First-principles data

At the r²SCAN+U level, LaMoO4 (C2/c) shows a 1D u_rms(La) at 0 K of 0.033 angstrom, a 1D u_rms(Mo) at 0 K of 0.033 angstrom and a 1D u_rms(O) at 0 K of 0.059 angstrom.
At the DFT-PBEsol level, Co₄Ni₃ (Cm, #8) shows a D_calc of 9.430 g/cm3, an avg. NN distance rNN of 2.431 angstrom, an a-axis length of 7.724 angstrom, a b lattice parameter of 3.470 angstrom, a unit cell dimension c of 5.466 angstrom and a conventional-cell β of 98.11 °.
At the r²SCAN+rVV10 shifted to the HSE06 gap level, Tl₃PaBr₇ (Cm, #8) shows a refractive index extrapolated to infinite wavelength of 1.95, an optical permittivity ε_opt of 3.81, a refractive index n (λ = 589 nm) of 2.00, a long-wavelength birefringence of 0.032, a Δn at 589 nm of 0.037 and an Abbe number of 27.
According to DFT-r2SCAN, LaZn₂Si₂ (I4/mmm, #139) has a Zn quadrupolar coupling magnitude of 7.98 MHz, a highest Zn NQR frequency of 2.40 MHz, a Vzz at the Si nucleus of 3.29 ×10²¹ V/m² and a silicon electric field gradient (EFG) asymmetry parameter of 0.00.
At the r²SCAN+rVV10 level, Cu₆ZrWS₈ (F4̄3m, #216) shows a cell volume per atom of 20 Å³ per atom.
According to DFT-r2SCAN, a neutral Pd vacancy in ThCr2Si2-type SrPd2Sb2 (I4/mmm) (Pd-rich) has an unrelaxed defect formation energy of 0.85 eV and a change in total magnetic moment of 0.0 Bohr magnetons.
At the r²SCAN+rVV10 level, Ta3Te4S2 (P3m1) shows a total magnetic moment per atom of 0.2 Bohr magnetons per atom.
According to r²SCAN+rVV10, C₄H₁₂N₂O₁₃Si₆ (C2/c, #15) has an E_hull of 57 meV atom⁻¹, an atomization energy per atom of 5.26 eV atom⁻¹ and a D_calc of 2.12 g/cm3.
At the r²SCAN with HSE06 band edges level, interstitial O in scheelite-type lutetium orthovanadate (I4₁/a, #88) (in the growth that favours it most) shows a formation energy ΔEf with the Fermi level at the center of the bandgap of 3.11 eV.
At the HSE06 + SOC level, p-type conduction in lutetium oxysulfide (P3̄m1, #164) shows a S (900 K, doping 1e+18 cm⁻³) of 713 uV/K, a S (900 K, doping 1e+19 cm⁻³) of 515 uV/K, a S (900 K, doping 1e+20 cm⁻³) of 319 uV/K and a S (900 K, doping 1e+21 cm⁻³) of 137 uV/K.
At the DFT-HSE06 level, magnesium orthosilicate(1 1 1) (Fd3̄m, #227) (terminated by a half-occupied layer of Mg, with 4 O beneath, from the bulk band edges) shows a conduction band minimum below the vacuum level of -1.7 eV.
At the r²SCAN+rVV10 level, CaSn₃Br₈ (R3̄m, #166) shows an energy separation between the two highest valence bands of 0.05 eV.
At the DFT-r2SCAN level, YMgRh₂ (P4/mmm, #123) shows a Vzz at the Rh nucleus of 0.48 ×10²¹ V/m² and a rhodium electric field gradient (EFG) asymmetry parameter of 0.00.
At the DFT-r2SCAN level, Ti3Nb3Ir2 (R32) shows a formation energy from the elements of -0.6 eV atom⁻¹.
At the DFT-r2SCAN level, YCoAl₂ (Cmcm, #63) shows a G-modulus of 51.7 GPa, a Young's modulus of 131 GPa, a Poisson coefficient of 0.27, a D_calc of 4.75 g/cm3, an incompressibility K of 92.8 GPa and a universal elastic anisotropy (AU) of 0.80.
At the DFT-r2SCAN level, Li₂CuW₂O₈ (P1̄, #2) (at 300 K) shows a frequency ω at which the normalized cumulative κL of 100 nm grains reaches 50% of 69 1/cm and a frequency ω at which the normalized cumulative κL of 100 nm grains reaches 90% of 292 1/cm.
According to DFT (LDA), NTe (Cmcm, #63) (started as P21/c) has a cell volume per atom of 18 Å³ per atom.
At the r²SCAN + SOC level, c-zirconium(IV) nitride (remark: The undoped crystal's own electrons and holes change the coefficient by 10 μV/K or more up to 10¹⁸ per cm³ at 900 K, and the second set's often at heavier doping and lower temperature too. Those values hang on the gap, and on giving electrons and holes the same relaxation time. r2SCAN usually makes a gap too narrow. HSE06 gives these bands a gap of 1.53 eV) shows an intrinsic electrical conductivity divided by the relaxation time at 600 K of 0.00050 ×10¹⁸ per Ω m s and an intrinsic electrical conductivity divided by the relaxation time at 900 K of 0.022 ×10¹⁸ per Ω m s.
At the DFT-r2SCAN level, Ba₂Ag₃Zn₄Ga (P4̄m2, #115) shows a Ga quadrupolar coupling magnitude of 13.1 MHz and a highest Ga NQR frequency of 6.53 MHz.
At the PET-OMat-S (machine-learned potential) level, neutral antisite Al on the Fe sublattice (site 1 of 3) in Fe₂Pt₃Al (Cmmm, #65) (36-atom cell, from the pure elements) shows a defect formation energy of -1.7 eV.
At the DFT-r2SCAN level, LaPd₂Sn₂ (C2/m, #12) shows a La 5d contribution to N(EF) in states per eV per La atom of 0.87, a La 4f contribution to N(EF) in states per eV per La atom of 0.088, a Pd 4d contribution to N(EF) in states per eV per Pd atom of 0.25, a Sn 5s contribution to N(EF) in states per eV per Sn atom of 0.051 and a Sn 5p contribution to N(EF) in states per eV per Sn atom of 0.39.
At the r²SCAN+rVV10 level, I4/mcm Ta₂Ni(110) grown on P6₃mc cadmium sulfide (0001)A shows a shortest film–substrate distance of 2.52 angstrom and an interfacial dipole energy of 0.210 eV.
According to DFT-r2SCAN, YHf₄Ir₅ (P4/mmm, #123) has an Y 4d contribution to N(EF) in states per eV per Y atom of 0.40, a Hf 5d contribution to N(EF) in states per eV per Hf atom of 0.42 and an Ir 5d contribution to N(EF) in states per eV per Ir atom of 0.60.
At the DFT-r2SCAN level, Ga₅Al₂P₃Sb₄ (R3m, #160) (+1.5% biaxial strain in the (0001) plane) shows a strain along the (0001) plane normal of -0.662 %.